Within r2SCAN+rVV10, BiCeCl6 in C2/m is found to have an electron effective mass along [10−1] of 1.5 m₀ and an electron effective mass along [101] of 16 m₀.

Gd3La5O12 in P1 was studied in r2SCAN meta-GGA, where its elastic shear modulus equals 47.2 GPa, its elastic modulus equals 126 GPa, its Poisson's ratio σ equals 0.33, its ρ_calc equals 6.49 g cm⁻³, its bulk modulus B equals 127 GPa and its elastic anisotropy (universal index) equals 0.17.

Li6PO5Cl in F-43m was studied in r2SCAN meta-GGA, where its total (electronic + ionic) dielectric constant equals 25.6.

Fe on Cu's site in Cu2WO4 in P-1 (site 2i at 0.22 0.7 0.4) was studied in r2SCAN with HSE06 band edges, where its zero-phonon line for hole capture in charge state 0 equals 1.55 eV, its reorganization energy for hole capture by the q = 0 defect equals 0.25 eV, its average vibrational quantum for hole capture by a center of charge 0 equals 70 meV, its lower bound on the Huang–Rhys factor S for hole capture in charge state 0 equals 3.5, its classical energy barrier for hole capture by multiphonon emission at charge 0 equals 1.75 eV and its emission peak energy for radiative hole capture in charge state 0 equals 1.31 eV.

Within r2SCAN meta-GGA, BiSr2O4 in Pbam is found to have a Drude plasma energy ħΩ_p of 1.72 eV, a root-mean-square Fermi velocity of 2.48 ×10⁵ m/s, an electrical resistivity times electron MFP of 43.0 ×10⁻¹⁶ Ω m², an ωp,min of 1.27 eV, a max. plasma freq. of 2.36 eV and a ρλ product along the best axis of 23.2 ×10⁻¹⁶ Ω m².

An In_La center in amorphous La–O (40 at.% La and 60 at.% O) (site-averaged) was studied in HSE06 hybrid DFT (remark: this method failed its lab check; a learned potential made the glass), where its Hubbard correlation energy U_eff of the center with charge -1 equals -0.71 eV.

A neutral Sc vacancy (site 2 of 2) in Sc4InN5 in R-3m (30-atom cell) was studied in DFT (PBEsol) (remark: doubtful: the moment doesn't fit the electron count, so bands are partly filled on this k-mesh), where its calculated largest energy gap near the Fermi level equals 0.728 eV and its calculated energy gap between occupied and unoccupied states equals 0.000 eV.

CuSrP in P-6m2 was studied in r2SCAN meta-GGA, where its E_form equals -0.94 eV/atom.

Within r2SCAN meta-GGA, a (111)-oriented CsCl-type PdHf surface (outermost layer half a plane of Hf, subsurface Pd) is found to have a direction-averaged surface stress (tensile positive) of 1.2 N/m.

Within r2SCAN+rVV10, C13H12Cl2N4OS in P-1 is found to have an E above hull of 348 meV atom⁻¹, a cohesive energy of 4.78 eV/atom and a ρ_calc of 1.66 g cm⁻³.

C4H3RuO4P in Cc was studied in DFT (PBEsol) (remark: doubtful), where its direction-averaged hole mass mh (harmonic mean) equals 9.088 m₀.

Within r2SCAN meta-GGA, a (0001)-oriented Al3NiSc3Ge2 surface in P-62m (outermost layer Al3Ge2, subsurface Sc3Ni) is found to have a vacuum work function of 4.87 eV.

A N_O center in C18H12Lu2O14 in P-1 (2i position, fractional coordinates 0.03, 0.54, 0.62) was studied in r2SCAN+rVV10 with HSE06 band edges, where its no. of unpaired e⁻ (charge 0) equals 1 and its no. of unpaired e⁻ (charge -1) equals 0.00.

CuEr3GeS7 in P6_3 was studied in r2SCAN shifted to the HSE06 gap, where its long-wavelength limit of the optical refractive index n∞ equals 2.60, its high-frequency relative permittivity equals 6.76, its n at 589 nm equals 2.75, its birefringence Δn at long wavelengths equals 0.037, its double refraction for 589 nm light equals 0.054 and its reciprocal dispersive power equals 13.

Within r2SCAN meta-GGA, CoTa3N in P-1 is found to have an E_form of -0.67 eV/atom.

SrLa3Au4 in P4/mmm was studied in r2SCAN meta-GGA, where its E_form equals -0.82 eV/atom.

Within HSEsol, ZrZn12PbBa12S28 in I4/m is found to have an E_form of -1.58 eV/atom.

W5Ta11 in Pm was studied in r2SCAN+rVV10, where its ratio of the second-largest to the largest principal plasma energy equals 0.99, its solar absorptance of a flat surface equals 35 %, its daylight transmittance at a film thickness of 10 nm equals 25 %, its −ε1/ε2 at 1064 nm equals 2.61, its reflectance at 1064 nm equals 89 % and its ΔR between polarizations at 1064 nm equals 1 points.

Within r2SCAN meta-GGA, a (101)-oriented GaSr2N surface in Pnma is found to have a surface energy per unit area of 0.62 J/m2.

Within r2SCAN + spin-orbit coupling, electron carriers in MoCa3O6 in C2/m is found to have a maximum S²σ/τ at 300 K of 12 ×10¹⁰ W/(m K² s), a maximum S²σ/τ at 600 K of 30 ×10¹⁰ W/(m K² s) and a maximum S²σ/τ at 900 K of 39 ×10¹⁰ W/(m K² s).

Fr5Br4Cl in Immm was studied in r2SCAN+rVV10, where its hole eff. mass (b direction) equals 0.86 m₀, its m*h,a equals 17 m₀ and its hole effective mass along the c axis equals 27 m₀.

Zr vacancy in amorphous ZrO2 (mean over sites) was studied in HSE06 hybrid DFT (remark: this method failed its lab check; a learned potential made the glass), where its E(-2/-3) - E_VBM equals 2.42 eV, its E_CBM - E(-2/-3) equals 2.78 eV, its E(-3/-4) - E_VBM equals 1.83 eV, its E_CBM - E(-3/-4) equals 3.38 eV, its E(-2/-4) - E_VBM equals 2.13 eV and its E_CBM - E(-2/-4) equals 3.08 eV.

GaCoFe2Ti2 in P-3m1 was studied in r2SCAN meta-GGA, where its elastic shear modulus equals 135 GPa and its elastic modulus equals 333 GPa.

PuAgNaBr6 in P-31c was studied in r2SCAN+rVV10, where its volume equals 30.2 A^3/atom.

A v_Al center in aluminum vanadate in P-1 (2i, frac. coords. 0.46 0.38 0.71, growth conditions minimizing the defect's E_form) was studied in r2SCAN with HSE06 band edges (remark: further charges may be stable), where its E_f(q = -3, EF = E_VBM) equals 11.34 eV.

Within r2SCAN + spin-orbit coupling, Rb2KCaBr5 in Immm is found to have a spin splitting ΔEVB of 0.00 meV, a valence-band spin-splitting coefficient α of 0.00 eV Å, a conduction-band spin splitting of 0.00 meV and a SOC-induced spin-splitting parameter α (conduction band) of 0.00 eV Å.

Within PET-OMat-S (machine-learned potential), PtPS in P2_13 is found to have a K0 of 120 GPa.

Within r2SCAN+U, GaInNiF6 in P312 is found to have an E_form of -2.46 eV/atom.

Ga3Ru2Ni in Cmmm was studied in r2SCAN meta-GGA, where its DOS(EF) equals 0.22 per eV per atom.

A V_Sr⁰ center (site 2 of 2) in InTlSr2I6 in R3 (30-atom simulation cell, with respect to the elemental phases) was studied in DFT (PBEsol), where its E_form equals 4.84 eV.

Within r2SCAN meta-GGA, SrLa14Y in P4/mmm is found to have a second-order elastic constant C11 of 47.1 GPa, a second-order elastic constant C12 of 1.1 GPa, a second-order elastic constant C13 of 17.5 GPa, a second-order elastic constant C33 of 36.5 GPa, a second-order elastic constant C44 of 22.5 GPa and a second-order elastic constant C66 of 7.4 GPa.

Within rSCAN, AuLuSi in P6_3mc is found to have a calculated energy gap of 0.00 eV.